* CaNb4O6 (P4/mmm): r2SCAN bulk modulus 202 GPa
* BaAg2P2 (I4/mmm): r2SCAN volume 21.4 Å³/atom
* ZnGaAlO4 (Imma), at a temperature of 300 K: r2SCAN cubic forces at classical thermal displacements percent of harmonic 13, four phonon percent of heat carrying phonons scattering 3, tunnelling percent of conductivity 2
* ScIrSn (P-62m): r2SCAN states at Fermi level with spin-orbit coupling 0.48 per eV per atom
* Rh (001) in contact with Zr-terminated SrZrO3 (101): r2SCAN+rVV10 (remark: this method failed a lab check: a work of adhesion's change between two substrates) work of separation 1.81 J/m², work of adhesion (at most twice the metal's surface energy) 1.81 J/m², contact angle 114 degrees
* ZrFe2B2 (I4/mmm): r2SCAN + spin-orbit coupling orbital moments (spins along c, Zr) 0.001 μB
* Cu2HgPbSSe3 (Cm): r2SCAN density of states within about 0.2 eV of the Fermi level 0.254 states/eV per atom
* Sr4Zr3O10 (I4/mmm): r2SCAN bulk modulus 147 GPa